formula	space group	theory	result
LaAu2Al4Si	P4/nmm	r2SCAN	states at Fermi level with spin-orbit coupling 0.19 per eV per atom
MnW8	I4/mmm, No. 139	r2SCAN	states at Fermi level with spin-orbit coupling 0.51 per eV per atom; cohesive energy with spin-orbit coupling 7.03 eV/atom
HfNbSi2	Pmc21, No. 26	r2SCAN	states at Fermi level with spin-orbit coupling 0.42 per eV per atom; cohesive energy with spin-orbit coupling 6.14 eV/atom
HfCo3Al2	P-3m1	r2SCAN	states at Fermi level with spin-orbit coupling 0.27 per eV per atom; cohesive energy with spin-orbit coupling 5.03 eV/atom
C3Sc2Sn3Zr4	C2/c, No. 15	r2SCAN	states at Fermi level with spin-orbit coupling 0.33 per eV per atom
AgCu4Yb	F-43m, No. 216	r2SCAN	states at Fermi level with spin-orbit coupling 1.09 per eV per atom
Ru5TaV6	Immm, No. 71	r2SCAN	states at Fermi level with spin-orbit coupling 0.91 per eV per atom; cohesive energy with spin-orbit coupling 5.78 eV/atom
As3PSn4	P4/mmm, No. 123	r2SCAN	states at Fermi level with spin-orbit coupling 0.34 per eV per atom